Calculated properties

monoclinic aluminum niobate by r²SCAN => ρ 4.33 g/cc, energy above the convex hull of competing phases -27 meV/atom, crystal binding energy relative to isolated atoms 6.66 eV atom⁻¹
Al1 Co8 Ni6 Ru1 (space group I4/mmm, #139) by GGA-PBEsol => ρ 9.252 g/cc, average nearest-neighbour interatomic distance 2.445 angstrom, cell length a 4.918 angstrom, unit-cell parameter c 14.13 angstrom, average nearest-neighbor distance around Al (CN = 12) 2.493 angstrom, average nearest-neighbor distance around Ru (CN = 12) 2.487 angstrom
N3 Ni1 Ti2 V2 (space group P2$_{1}$/m, #11) by r²SCAN => ρ 6.18 g/cc, energy above the convex hull of competing phases 58 meV/atom, total density of states (TDOS) at E$_{F}$ 0.49 per eV per atom
Al2 Co1 Ir4 Mn1 (space group P4/mmm, #123) by r²SCAN => ρ 14.47 g/cc, energy above the convex hull of competing phases 57 meV/atom, crystal binding energy relative to isolated atoms 6.05 eV atom⁻¹, total density of states (TDOS) at E$_{F}$ 0.34 per eV per atom
H1 O10 V4 (space group Aem2, #39) by r²SCAN+U => ρ 3.28 g/cc, energy above the convex hull of competing phases 38 meV/atom
Al2 Co1 Ni5 (space group Amm2, #38) by r²SCAN => ρ 7.62 g/cc, energy above the convex hull of competing phases 55 meV/atom, crystal binding energy relative to isolated atoms 4.75 eV atom⁻¹, total density of states (TDOS) at E$_{F}$ 0.58 per eV per atom
Ag1 Ir1 Sm2 (space group P2$_{1}$/m, #11) by GGA-PBEsol => ρ 10.62 g/cc, energy above the convex hull of competing phases -8 meV/atom, total density of states (TDOS) at E$_{F}$ 0.65 per eV per atom
HfZr3Si2 (space group Fmm2) by r²SCAN+rVV10 => ρ 7.39 g/cc, crystal binding energy relative to isolated atoms 6.54 eV atom⁻¹, total density of states (TDOS) at E$_{F}$ 0.429 per eV per atom
AgTh2V3O12 (space group I41/amd) by r²SCAN => ρ 5.85 g/cc, energy above the convex hull of competing phases -16 meV/atom, crystal binding energy relative to isolated atoms 6.39 eV atom⁻¹
amorphous titanium bismuth oxide (Ti$_{0.54}$Bi$_{0.46}$O$_{1.77}$) by r²SCAN+rVV10 (remark: a learned potential made the glass) => mass density 6.44 g/cc
Co3 Ir1 Sc2 (space group R$\bar{3}$m, #166) by r²SCAN => ρ 8.75 g/cc
Ca1 Pb1 Sr1 (space group Pnma, #62) by r²SCAN => ρ 5.19 g/cc, energy above the convex hull of competing phases -33 meV/atom, crystal binding energy relative to isolated atoms 2.99 eV atom⁻¹
Co3 Fe1 (space group P4/mmm, #123) by r²SCAN => ρ 8.71 g/cc
MoSb$_{3}$C$_{8}$N$_{8}$H$_{20}$F$_{24}$ (space group P1, #1) by r²SCAN+rVV10 => ρ 2.82 g/cc, energy above the convex hull of competing phases 145 meV/atom, crystal binding energy relative to isolated atoms 4.14 eV atom⁻¹
lutetium oxyfluoride (space group Pnma, #62) by GGA-PBEsol => ρ 9.065 g/cc, average nearest-neighbour interatomic distance 2.217 angstrom, cell length a 7.520 angstrom, cell length b 3.606 angstrom, unit-cell parameter c 5.674 angstrom, mean distance d$_{avg}$ of the 7 nearest atoms from the Lu site 2.249 angstrom
Hg1 O4 U1 (space group Cmmm, #65) by r²SCAN => ρ 8.96 g/cc, energy above the convex hull of competing phases 0 meV/atom, crystal binding energy relative to isolated atoms 5.18 eV atom⁻¹
amorphous Al-Si-Ca-O (cation ratio Al:Si:Ca = 77:17:6) by r²SCAN+rVV10 (remark: a learned potential made the glass) => mass density 3.014 g/cc, modulus of elasticity in tension 132.810 GPa, average cation CN 4.577, bond length (mean) 1.830 angstrom, E$_{form}$ -3.180 eV atom⁻¹
ZnGeN2 (space group P-62m) by r²SCAN => ρ 5.02 g/cc, energy above the convex hull of competing phases 165 meV/atom, crystal binding energy relative to isolated atoms 3.90 eV atom⁻¹
Co1 Fe5 (space group P$\bar{1}$, #2) by r²SCAN => ρ 8.11 g/cc
Bi1 Mn1 Ni2 (space group Pmmn, #59) by r²SCAN+rVV10 => ρ 9.21 g/cc, energy above the convex hull of competing phases 69 meV/atom, crystal binding energy relative to isolated atoms 4.06 eV atom⁻¹, total density of states (TDOS) at E$_{F}$ 0.39 per eV per atom
Al1 Mo1 Nb2 (space group P4$_{2}$/mmc, #131) by GGA-PBEsol => ρ 7.885 g/cc, average nearest-neighbour interatomic distance 2.582 angstrom, cell length a 5.056 angstrom, unit-cell parameter c 5.086 angstrom, mean distance d$_{avg}$ of the 14 nearest atoms from the Nb site 2.947 angstrom
ordered Ba$_{0.2}$Sr$_{0.8}$O (space group C2/m, #12) by r²SCAN+rVV10 => ρ 5.31 g/cc, energy above the convex hull of competing phases 17 meV/atom, crystal binding energy relative to isolated atoms 5.41 eV atom⁻¹
Pb9Nb8S16F18 (space group P-3) by r²SCAN => ρ 5.78 g/cc, energy above the convex hull of competing phases 113 meV/atom, crystal binding energy relative to isolated atoms 4.60 eV atom⁻¹, total density of states (TDOS) at E$_{F}$ 0.28 per eV per atom
Hg2 Li1 (space group P6/mmm, #191) by r²SCAN => ρ 10.56 g/cc, energy above the convex hull of competing phases 35 meV/atom, crystal binding energy relative to isolated atoms 1.08 eV atom⁻¹, total density of states (TDOS) at E$_{F}$ 0.30 per eV per atom